DFT results

* SrCrF₆ in C2/m, (100) facet, terminated by F over 2 F: r²SCAN+U specific surface energy 0.49 J/m2
* phosphonium bromide in P4/nmm, (100) facet: r²SCAN+rVV10 specific surface energy 0.24 J/m2
* beta-silver gallate, (100) facet, 13.6 Å film: HSE specific surface energy 0.87 J/m2
* SrCuP₃ in P2₁2₁2₁, (001) facet: r²SCAN specific surface energy 0.60 J/m2
* SrHfSnS₄ in Pnma, (100) facet: r²SCAN+rVV10 specific surface energy 0.46 J/m2
* BaCdBi2 in I4/mmm, (105) surface: r²SCAN specific surface energy 0.42 J/m2
* Cd₃Cr₉TeS₁₅ in Pm, (110) facet: r²SCAN specific surface energy 0.71 J/m2
* K₅CuO₂(O₂) in Cc, (311̄) facet: r²SCAN+U specific surface energy 0.29 J/m2
* D019 Co3Pt in P63/mmc, (10-11) surface: r²SCAN specific surface energy 2.36 J/m2
* TlBrCl in Fmm2, (010) surface: r²SCAN specific surface energy 0.05 J/m2
* YCo₄Si in Cmmm, (010) facet: r²SCAN specific surface energy 1.60 J/m2
* NbAu₄ in R3̄m, (101̄1) facet, 10.0 Å film: DFT-LDA (remark: doubtful: it includes the strain energy of another functional's geometry) specific surface energy 1.83 J/m2
* Dy₂Fe₁₂Al₅ in R3m, (112̄3) facet: r²SCAN specific surface energy 1.92 J/m2
* CsTl3Sn4S6 in R3, (3-1-21) surface: r²SCAN+rVV10 specific surface energy 0.26 J/m2
* Zr₃InC₂ in P6₃/mmc, (101̄0) facet: r²SCAN specific surface energy 1.87 J/m2
* BaY2F8 in C2/m, (001) surface: r²SCAN specific surface energy 0.62 J/m2
* Tc₃As₇ in Im3̄m, (111) facet: r²SCAN+rVV10 specific surface energy 1.18 J/m2
* gamma-SeO2 in Pmc21, (012) surface: r²SCAN+rVV10 (remark: may be polar) specific surface energy 0.70 J/m2
* germanium(IV) nitride in P4̄3m, (100) facet: r²SCAN specific surface energy 1.47 J/m2
* Hf₉Ta₇N₂₄ in R3̄, (404̄1) facet: r²SCAN specific surface energy 1.37 J/m2
* Cd₃₁SnSe₂₄S₈ in P1, (210) facet: r²SCAN specific surface energy 0.31 J/m2
* Zr6Pd16Ga7 in Fm-3m, (111) surface: r²SCAN specific surface energy 1.65 J/m2
* Rb₂SrBr₄ in Pbam, (001) facet: r²SCAN+rVV10 specific surface energy 0.32 J/m2
* AgGe2SbTe4 in Pm, (111) surface: r²SCAN specific surface energy 0.25 J/m2